{"formula": "Zr2PbCaO6", "sg": "Pmc2_1", "xc": "DFT-r2SCAN", "conventional cell volume [Å³]": 272.0, "number of formula units Z": 2}
{"formula": "Cu4NaAs2", "sg": "R-3m", "xc": "DFT-r2SCAN", "unit cell volume (hexagonal axes) [Å³]": 340.0, "number of atoms in the cell": 21}
{"formula": "CaCuCmO3Cl", "sg": "P4/nmm", "xc": "r2SCAN+U", "volume of the unit cell [Å³]": 206.4, "number of atoms in the cell": 14}
{"formula": "V10Ge6C", "sg": "P-31m", "xc": "DFT-r2SCAN", "volume of the unit cell (17 atoms) [Å³]": 222.5}